[r2SCAN+rVV10] Ac2SeS2 (No. 164): conduction-band effective mass parallel to the ab plane = 0.69 mₑ, electron m* (∥ c) = 0.40 mₑ
[r2SCAN+SOC] Zr2NiZn3 (No. 194): average DOS within approximately ±0.4 eV of the Fermi level = 0.786 states/eV per atom